Computed values

compound	space group	system	method	remark	result
Cs2ScAlTe4	C2	+2% biaxial strain in the (001) plane	DFT-LDA	-	calculated band-gap energy 1.80 eV
P3221 SiO2(01-11) on Cmcm InBr(010)	-	-	r2SCAN+rVV10	-	shortest interatomic distance across the interface 2.08 Å
Bi₂GeTe₄	R3̄m	-	r2SCAN and r2SCAN+rVV10	-	ε_inf 29.5; ε_ion 392; index of refraction (n) 5.43; double refraction 1.071; normal-incidence reflectance below the band gap 0.475; electronic polarisability 49.1 Å³ per formula unit
Mo₂O₈Pt	Pnnm	-	HSEsol	-	volume 15.9 Å3/atom
HfNTiZr₂	P4/mmm	-	r²SCAN	-	real part of the dielectric function at 633 nm -0.53; imaginary part of the dielectric function at 633 nm 16
joegoldsteinite (manganese thiochromite)	-	-	r2SCAN+SOC	-	orbital moment per Cr atom (M ∥ a) -0.019 Bohr magnetons
S₆SnTaZr	Cm	-	rVV10	-	volume 22.6 Å3/atom
AlIn₅La₆	Immm	-	r²SCAN	-	ħω_p 2.83 eV; Fermi velocity v_F (rms) 4.84 ×10⁵ m/s; ρλ 35.6 ×10⁻¹⁶ Ω m²; smallest intraband plasma frequency 2.71 eV; largest principal value of ω_p 2.97 eV; ρλ product along the best axis 34.5 ×10⁻¹⁶ Ω m²
AgIn₃Rh₂Y₃	P6̄2m	-	r²SCAN	-	perceptual lightness L* 78; a* value -1; CIELAB b* (+ yellow, − blue) 2; CIELAB chroma C* 2
H₆K₂Ru	P3̄m1	-	r²SCAN	-	median of the optical transition energies 5.202 eV
Fe₅Mo₄O₃₀Sr₁₀W	P1̄	-	r2SCAN+U	-	hole mass along the b-axis 1.5 m_0
C₁₅H₁₃NO₂	P1̄	-	r2SCAN+rVV10 shifted to the HSE06 gap	-	calculated E_onset − E_g 0.07 eV; direct absorption onset at α = 10 μm⁻¹ 2.48 eV; direct absorption coefficient at 589 nm 0.00 per μm; limiting efficiency of a 0.5-micrometre-thick solar cell based on the direct absorption spectrum 14.4 %
Hg₂MgSSe₂	Cmc2₁	holes	r2SCAN+SOC	The undoped crystal's own electrons and holes change the coefficient by 10 μV/K or more up to 10¹⁸ per cm³ at 900 K, and the second set's often at heavier doping and lower temperature too. Those values hang on the gap, and on giving electrons and holes the same relaxation time. r2SCAN usually makes a gap too narrow. HSE06 gives these bands a gap of 1.21 eV	maximum PF/τ at 300 K 6.1 ×10¹⁰ W/(m K² s); maximum PF/τ at 600 K 20 ×10¹⁰ W/(m K² s); maximum PF/τ at 900 K 36 ×10¹⁰ W/(m K² s)
BaCu6Ge2S8	Pbcm	-	r²SCAN	-	average electron effective mass 0.25 m_0
BGaTa₂	R3m	-	r²SCAN	-	volume 14.9 Å3/atom
HfRh₃Zr₂	Immm	biaxially strained by -1% in the (001) plane	GGA-PBEsol	-	density of states within about 0.2 eV of the Fermi energy 0.429 states/eV per atom; strain energy per atom 3.440 meV atom⁻¹; average in-plane stress (tensile positive) -3.117 GPa
AuMgPtZn	F4̄3m	-	r²SCAN	-	small-sphere absorption in water over the 400–700 nm range 23 μm²/μm³; small-sphere absorption in water over the 700–1350 nm range 1.5 μm²/μm³
tantalum disulfide (0001) (P6₃/mmc) on cadmium oxide (100) (Fm3̄m)	-	-	r2SCAN+rVV10 with HSE06 band edges	this method failed a lab check: a barrier's change between two metals on one substrate	n-type Schottky barrier height 0.140 eV; p-type Schottky barrier height 0.738 eV
VFeRu2	Fm-3m	-	r²SCAN	-	spectral reflectance R(λ) at 450 nm 64 %; spectral reflectance R(λ) at 550 nm 67 %; spectral reflectance R(λ) at 633 nm 62 %; spectral reflectance R(λ) at 650 nm 62 %
Al₈Cu₄Np	I4/mmm	Np-237 Mossbauer data	r²SCAN	-	chemical isomer shift of neptunium with respect to NpAl₂ 13 mm/s
La8CoRuRh2	P2/m	(10-1) surface, ending in 2 La over 2 La and CoRuRh2	r²SCAN	-	γ_surf 0.66 J m⁻²
P₂Se₆Sr₂	P2₁/c	calculated at 300 K	r2SCAN+rVV10	-	median mean free path of heat carriers 29 nm; median heat-carrier speed 1.8 km/s; median lifetime of heat-carrying phonons 13 ps
LaLi₃Te₆Y₂	C2/m	-	r2SCAN+rVV10	-	electric field gradient (EFG) V_zz at lanthanum nuclei 0.97 ×10²¹ V/m²; (V_xx − V_yy)/V_zz at the La site 0.48; La NQCC (absolute value) 4.83 MHz; position of the highest-frequency peak in the lanthanum NQR spectrum 1.01 MHz; electric field gradient (EFG) V_zz at yttrium nuclei -0.41 ×10²¹ V/m²; (V_xx − V_yy)/V_zz at the Y site 0.40
La2PtGa3	Pmm2	-	r²SCAN	-	average Bader volume per La atom 23.0 Å³; average Bader volume per Pt atom 28.2 Å³; average Bader volume per Ga atom 22.3 Å³
manganese hexafluorozirconate (MnZrF₆)	R3̄	(011̄2) facet	r2SCAN+U+rVV10	-	VBM depth below vacuum 7.62 eV
Au₂RhSc₃	P4/mmm	-	r²SCAN	metallic, and in good metals electrons carry most of the heat	Wiedemann–Franz estimate of the electron thermal conductivity in PBEsol at 300 K 34 W m⁻¹ K⁻¹; B/G ratio 3.26; P-wave velocity V_P 4.33 km/s; transverse sound velocity 2.02 km/s; mean sound speed 2.28 km/s; Debye temperature (Θ_D) 257 K; minimum lattice thermal conductivity κ_min 0.67 W m⁻¹ K⁻¹
SrMoN3	P1	O on N's site, site 1a at 0.06 0.11 0.42	r2SCAN with HSE06 band edges	further charges may be stable	unpaired electron count at charge +1 0.00; unpaired electron count at charge 0 1
SrCu3Ru4O12	Im-3	-	r²SCAN	-	compression modulus 234 GPa
Al₄Au₄La₃	Immm	-	r²SCAN	-	number of electrons in occupied 3p states per Al atom 2.3; normalized first moment of the occupied Al 3p projected density of states about E_F -2.62 eV
Na8GaAl4HSi6BO26F	P1	-	r²SCAN	-	E_ST(h⁺) 1.67 eV; self-trapped hole level depth 3.46 eV
Al₂PtZr₆	P6̄2m	-	r²SCAN	-	compression modulus 114 GPa
AlCOSc	R3̄m	-	r2SCAN shifted to the HSE06 gap	-	n_∞ 2.62; ε_inf 6.85; index of refraction at 589 nm 2.87; birefringence in the long-wavelength limit 0.105; Δn at 589 nm 0.163; direct absorption onset at α = 1 μm⁻¹ 2.93 eV